Within r²SCAN, Hf2Ni2Zn3 (C2/m) is found to have a unit cell volume of 208.3 Å³ and a number of atoms in the cell of 14.

W3MoO12 (Cm) was studied in r²SCAN, where its unit-cell volume (32 atoms) equals 449.5 Å³.

VPt2Se4Te2 (C2/m) was studied in rVV10, where its conventional cell volume equals 428.0 Å³ and its number of formula units Z equals 2.

Within PET-OMat-S (machine-learned potential), VMnP (P4/nmm) is found to have a cell volume (Z = 2) of 73.39 Å³ and a volume per atom of 12.23 Å³.

Within HSE, KNa2Au3Sb2 (R-3m) is found to have a unit cell volume (hexagonal axes, Z = 3) of 649.4 Å³ and a volume per atom of 27.06 Å³.

Ga3 In1 Te4 (P6_3mc) was studied in r2SCAN+rVV10, where its cell volume equals 506.6 Å³ and its number of formula units Z equals 2.

Within r²SCAN, Fe1 Ir1 Pt1 V1 (Pmmm) (remark: doubtful) is found to have a volume of the unit cell (4 atoms) of 55.02 Å³ and a volume per atom of 13.75 Å³.

TiSnSe4 (Imma) was studied in GGA-PBE, where its volume of the conventional unit cell (24 atoms) equals 628.4 Å³.

Within PET-OMat-S (machine-learned potential), C2 Ge1 S1 Ti4 (P-6m2) is found to have a conventional cell volume (Z = 1) of 103.9 Å³ and a volume per atom of 12.98 Å³.

Y2O2Se (I4/mmm) was studied in GGA-PBEsol, where its volume of the unit cell (10 atoms) equals 171.5 Å³ and its volume per atom equals 17.15 Å³.

Within r2SCAN+rVV10, H1 Hg1 P1 Si1 (P3m1) is found to have a unit-cell volume of 82.88 Å³ and a number of formula units Z of 1.

Cd3 Pt1 (C2/m) was studied in r²SCAN, where its volume of the conventional unit cell (Z = 2) equals 150.2 Å³.

Within r²SCAN, rock-salt TiN is found to have a unit cell volume of 75.82 Å³ and a number of formula units Z of 4.

Within LDA, Ag3 Au3 Sn2 (Pmm2) is found to have a unit cell volume (8 atoms) of 142.7 Å³.

B1 Pd2 (R-3m) was studied in rev-vdW-DF2, where its cell volume (hexagonal axes) equals 114.9 Å³ and its number of atoms in the cell equals 9.

Within SG4, CuPt-ordered In2AsSb is found to have a unit cell volume (hexagonal axes) of 375.3 Å³ and a number of formula units Z of 3.

Within r²SCAN, SrMg2Pd (Cmcm) is found to have a cell volume (Z = 4) of 405.6 Å³ and a volume per atom of 25.35 Å³.

Within HSE, Cu1 In1 Ni1 Ti1 (F-43m) is found to have a unit-cell volume (16 atoms) of 230.8 Å³.

Within r²SCAN, Pt4 Th3 (R-3) is found to have a cell volume V (hexagonal axes) of 954.7 Å³, a number of formula units Z of 6 and a volume per atom of 22.73 Å³.

Ag5 Pd4 (C2/m) was studied in GGA-PBEsol, where its unit cell volume equals 281.1 Å³ and its number of formula units Z equals 2.

Within GGA-PBEsol, BaCu3AuTe2 (P4/nmm) is found to have a unit cell volume of 301.1 Å³ and a number of atoms in the cell of 14.

NiCu8Ge3 (P63) was studied in r²SCAN, where its cell volume equals 307.2 Å³ and its number of atoms in the cell equals 24.

N6 Sr1 (Fddd) was studied in r2SCANh, where its cell volume V (Z = 8) equals 832.7 Å³.

Within PET-OMAD-S (machine-learned potential), La1 Pt2 Zn1 (P4/mmm) is found to have a unit cell volume of 74.58 Å³ and a number of formula units Z of 1.

Au1 Pt1 (R-3m) was studied in PET-OMAD-S (machine-learned potential), where its unit cell volume (hexagonal axes, 6 atoms) equals 95.48 Å³.

Ca4 S3 (R-3m) was studied in GGA-PBEsol, where its unit cell volume (hexagonal axes, Z = 3) equals 528.0 Å³.

ZrVGe2 (Pbam) was studied in r²SCAN, where its volume of the conventional unit cell (48 atoms) equals 799.7 Å³.

Ga1 Mn1 Sc1 (P-62m) was studied in r²SCAN, where its unit cell volume equals 160.7 Å³ and its number of atoms in the cell equals 9.

LiYbO2 (I41/amd) was studied in r²SCAN, where its cell volume V (Z = 4) equals 191.7 Å³ and its volume per atom equals 11.98 Å³.

Within GGA-PBEsol, Ag2 Ba1 Se4 Si1 (I-42m) is found to have a cell volume of 403.6 Å³ and a number of formula units Z of 2.

CrCl2 (P21/c) was studied in r2SCAN+rVV10, where its cell volume equals 127.5 Å³, its number of formula units Z equals 2 and its volume per atom equals 21.25 Å³.

Within optB88-vdW, C1 Se2 Ti2 (I4/mmm) is found to have a unit cell volume (10 atoms) of 198.5 Å³.